Simulation summary

r2SCAN meta-GGA run on Bi3Ba4F17 in P1 finished: hole mass (at 7° from a) = 5.1 m_e, hole mass (at 6° from [01−1]) = 7.2 m_e, hole mass (at 12° from [1−1−1]) = 21 m_e
r²SCAN+rVV10 run on C6H12N6O10Zn in P-1 finished: hole mass (along [101]) = 0.87 m_e
r²SCAN+rVV10 run on BiZnRb2H in P2_1/m finished: hole mass (along b) = 0.12 m_e, hole mass (along c) = 14 m_e, hole mass (normal to the bc plane) = 32 m_e
r²SCAN+U run on Li2UPuBr8 in P2/m finished: hole mass (along b) = 25 m_e
r2SCAN meta-GGA run on Cu5PS4Cl2 in Amm2 finished: hole mass (along a) = 1.8 m_e, hole mass (along c) = 1.9 m_e, hole mass (along b) = 2.9 m_e
r²SCAN+U run on CrVO4-type VPO4 in Cmcm finished: hole mass (along b) = 6.7 m_e, hole mass (along c) = 7.0 m_e, hole mass (along a) = 9.2 m_e
r²SCAN+rVV10 run on C18H14N4O6Zn in P-1 finished: hole mass (at 2° from c) = 5.3 m_e
r²SCAN+rVV10 run on OsCl3F in Pmma finished: hole mass (along b) = 1.7 m_e, hole mass (along a) = 4.1 m_e, hole mass (along c) = 6.5 m_e
r²SCAN+U run on GdYCr2O8 in I-4m2 finished: hole mass (in the ab plane) = 5.8 m_e, hole mass (along c) = 3.0 m_e
r2SCAN meta-GGA run on CaBa4F10 in I4/m finished: hole mass (in the ab plane) = 19 m_e, hole mass (along c) = 5.8 m_e
r2SCAN meta-GGA run on CrAlGd3S7 in P1 finished: hole mass (at 18° from a) = 1.9 m_e, hole mass (at 9° from c) = 4.8 m_e, hole mass (at 17° from the normal to the ac plane) = 6.3 m_e
r²SCAN+rVV10 run on C12H8CdI2N2 in C2/c finished: hole mass (along c) = 1.2 m_e, hole mass (normal to the bc plane) = 21 m_e, hole mass (along b) = 34 m_e
r²SCAN+rVV10 run on RbKTeSe4 in Cm finished: hole mass (along b) = 0.39 m_e, hole mass (at 10° from the normal to the ab plane) = 0.63 m_e, hole mass (at 10° from a) = 1.5 m_e
r2SCAN meta-GGA run on CdPu2O8 in C2/m finished: hole mass (along c) = 2.6 m_e, hole mass (along b) = 3.6 m_e, hole mass (normal to the bc plane) = 9.7 m_e
r²SCAN+rVV10 run on C10H14O2 in P21/c finished: hole mass (at 13° from the normal to the ab plane) = 2.7 m_e, hole mass (along b) = 44 m_e
r2SCAN meta-GGA run on PtCs2C2 in P-3m1 finished: hole mass (in the ab plane) = 19 m_e, hole mass (along c) = 0.16 m_e
r2SCAN meta-GGA run on 6H-ZnS in P6_3mc finished: hole mass (in the ab plane) = 1.0 m_e, hole mass (along c) = 1.2 m_e [experiment: ZnS (hexagonal): hole mass = 0.49 m_e (in the basal plane, heavy hole); ZnS (wurtzite, P63mc): hole mass = 1.4 m_e (along c, top valence band (Γ9), approximate)]
r2SCAN meta-GGA run on LiSrTa2O7H in Ama2 finished: hole mass (along a) = 1.3 m_e, hole mass (along b) = 1.6 m_e, hole mass (along c) = 21 m_e
r2SCAN meta-GGA run on NpCd2CuO6 in C2/m finished: hole mass (at 4° from c) = 2.7 m_e, hole mass (along b) = 3.2 m_e, hole mass (at 4° from the normal to the bc plane) = 13 m_e
r2SCAN meta-GGA run on Na4GeO3 in Cc finished: hole mass (along b) = 1.2 m_e, hole mass (at 5° from [101]) = 2.3 m_e, hole mass (at 6° from [10−1]) = 6.9 m_e